Simulation summary

Task: estimate the GFN1-xTB (tight binding) result for SiGeC14 (Imm2, orthorhombic).
Answer: cell volume V 227.0 Å³ and number of formula units Z 2

Q: What does DFT-r2SCAN give for NaH2Sb3O9 (P-1, triclinic)?
A: The unit-cell volume (Z = 2) is 390.5 Å³ and the volume per atom is 13.02 Å³.

Q: What does r2SCAN+U give for La2CuNiO6 (P-1)?
A: The cell volume is 114.1 Å³ and the number of formula units Z is 1.

Task: estimate the PET-OMAD-S (machine-learned potential) result for ordered Ta0.5Nb0.5N (P-6m2, hexagonal).
Answer: volume of the unit cell 41.76 Å³ and number of atoms in the cell 4